First-principles data

At the r2SCAN+rVV10 level, Ba$_6$PS$_2$I$_3$ in C2/m shows a calculated band gap of 0.0 eV.